First-principles data

DFT-PBE gives orthorhombic Mn2FeCoP2 in Pmc2_1 a unit cell volume of 135.2 Å³ and a number of atoms in the cell of 12.